| Compound | Space group | System | Theory | Result | measured |
|---|---|---|---|---|---|
| A15 Nb3Ge | Pm-3n | Na substituting for Nb, 1 in 24 | r²SCAN+SOC | density of states within about 0.4 eV of the Fermi energy 0.870 states/eV per atom | - |
| As4Ni3O16Zn3 | P21/c | neutral oxygen-site vacancy, O-rich | r²SCAN+U | E_form 2.1 eV | - |
| SnNTe | P21/c | - | r²SCAN+rVV10 shifted to the HSE06 gap | E_onset (direct absorption, α = 10/μm) 1.05 eV; direct absorption coefficient at 589 nm 94 per μm; ideal solar cell efficiency η (thickness L = 0.5 μm, direct absorption) 30.2 % | - |
| ordered GaP0.5As0.5 | C2/m | - | r2SCAN meta-GGA | lowest zone-centre optic mode frequency (negative when imaginary) 61.98 cm^-1; average lattice thermal conductivity at 300 K 26.58 W/mK; mean κ_lat of the monoisotopic crystal at T = 300 K 27.15 W/mK | GaP0.5As0.5 (alloy, F-43m): thermal conductivity 0.14 W/(cm K) (polycrystal, 273 K, Te-, Se- or Si-doped, n = 2-4e18 cm-3) |
| Ag4InSn | F-43m | - | r2SCAN meta-GGA | shortest Ag–Ag distance 2.77 angstrom; shortest Ag–In bond length 3.26 angstrom; shortest Ag–Sn bond length 3.26 angstrom | - |
| I4K2Se | I4/mmm | - | HSE06 hybrid DFT | theoretical lowest direct band-gap energy E_dir 2.295 eV | - |
| Ba2H5Rh | I4mm | - | r2SCAN meta-GGA | energy above the hull (EAH) 0.0 meV per atom; cohesive energy (E_coh) 3.29 eV per atom; crystal density 4.90 g/cm3 | - |
| F10Fr4Np | I4/m | - | r²SCAN+U | Np spin moment magnitude (with SOC) 0.91 μ_B; total m_s (with SOC) 0.91 μB per formula unit | - |
| CuGe4La2Pt3 | P-4m2 | - | r2SCAN meta-GGA | theoretical energy gap including spin-orbit interaction 0.00 eV | - |
| CaPt3Sc2 | P4/mmm | - | DFT-LDA | theoretical E_gap 0.0 eV | - |
| AlGaMnSe4 | I-4 | at 300 K | r²SCAN+rVV10 | lattice thermal conductivity (k_L) 6.6 W/mK; lattice thermal conductivity κ_pure of isotopically pure material 6.7 W/mK; phonon thermal conductivity for a grain size of 100 nm 3.5 W/mK; lattice thermal diffusivity α_L 4.2 mm²/s; C_V 1.56 MJ/(m³ K); anharmonic phonon line width in % of frequency (heat-capacity-weighted average) 0.91 | - |
| tetragonal TlS | I4/mcm | - | DFT-LDA | unit-cell edge length a 7.573 angstrom; c-axis lattice parameter 6.729 angstrom | a = 7.79, c = 6.79 Å (tetragonal) |
| GeHfTi | I4/mmm | - | HSE12s | density of states within about 0.2 eV of the Fermi energy 0.773 states/eV per atom | - |
| Nb4Pt3Rh (20-1) surface | C2/m | terminated by Nb over Pt, Nb and Rh | r2SCAN meta-GGA | E_vac − E_F 3.9 eV | - |
| BaF4Hg | P4/mmm | - | r²SCAN+D3(BJ) | volume 17 A^3/atom | - |
| Dy3Pr2Si4 | P21/c | - | r2SCAN meta-GGA | bulk modulus B_0 77 GPa | - |
| O2RbTm | R-3m | thulium-site vacancy | r²SCAN with HSE06 band edges | luminescence band width at 300 K for capture of an electron by the defect with charge -2 0.59 eV | - |
| Y3AgO6 | P-1 | (001) surface, ending in half a plane of Ag over O | r2SCAN meta-GGA | outward displacement of the outermost Ag atoms relative to the slab centre -0.63 angstrom | - |
| AsBi2Sc4Se | P2/m | - | r2SCAN meta-GGA | EFG tensor eigenvalue V_zz for As -1.07 ×10²¹ V/m²; asymmetry parameter of the electric field gradient at As 0.42; absolute value of the nuclear quadrupole coupling constant of arsenic 8.03 MHz; highest As NQR frequency 4.13 MHz; EFG tensor eigenvalue V_zz for Se -2.67 ×10²¹ V/m²; asymmetry parameter of the electric field gradient at Se 0.40 | - |
| YTe2 | Immm | - | HSE06 hybrid DFT | theoretical energy gap including spin-orbit interaction 0.00 eV | - |
| Ga2Os | Fddd | - | SOGGA11-X | volume 14 A^3/atom | - |
| AuBiO2 (11-1) surface | C2/m | - | r2SCAN meta-GGA | specific surface energy 0.4 J m-2 | - |
| AlPd5Zr | P4/mmm | - | r2SCAN meta-GGA | bulk modulus B_0 165 GPa | - |
| Ca5Pt2 | C2/c | - | r2SCAN meta-GGA | √⟨u²⟩ per Cartesian component for Ca at 0 K 0.057 angstrom; √⟨u²⟩ per Cartesian component for Pt at 0 K 0.039 angstrom | - |
| SbO(AsO4) | P212121 | electrons | r²SCAN+SOC | S at carrier concentration 1e+18 cm⁻³ and T = 900 K -528 μV/K; S at carrier concentration 1e+19 cm⁻³ and T = 900 K -332 μV/K; S at carrier concentration 1e+20 cm⁻³ and T = 900 K -151 μV/K | - |
| Ba2K3NpS6 | C2/m | - | r²SCAN+rVV10 | hole effective mass along [100] 3.8 m₀ | - |
| AsO5Pa | C2/c | - | r2SCAN meta-GGA | volume 17 A^3/atom | - |
| UCuGe | P-6m2 | - | r2SCAN meta-GGA | density of states at the Fermi level 0.74 per eV per atom | - |
| BBa2GePd6 | R-3m | - | r2SCAN meta-GGA | ε_2 at 0.5 eV excluding the intraband (Drude) term 78; ε_2 at 0.75 eV excluding the intraband (Drude) term 42; ε_2 at 1 eV excluding the intraband (Drude) term 21; ε_2 at 1.25 eV excluding the intraband (Drude) term 13; ε_2 at 1.5 eV excluding the intraband (Drude) term 11; ε_2 at 2 eV excluding the intraband (Drude) term 20 | - |
| As3TeY4 | P63/mmc | - | r²SCAN+rVV10 | CIELAB lightness L* 63; CIELAB a* (+ red, − green) -2; CIE b* -6; C*_ab 6 | - |
| C3H10BF4N | P21/m | - | r²SCAN+rVV10 | hole effective mass along [010] 16 m₀; hole mass 3° off the a-axis 18 m₀ | - |
| BaYCr2O8 | C2 | - | r²SCAN+U | Ba 5p orbital occupancy per atom 5.9; mean energy of the filled barium 5p states measured from the valence band edge -12.48 eV; Y 4d orbital occupancy per atom 1.1; mean energy of the filled yttrium 4d states measured from the valence band edge -4.91 eV; Cr 3d orbital occupancy per atom 3.9; mean energy of the filled chromium 3d states measured from the valence band edge -5.69 eV | - |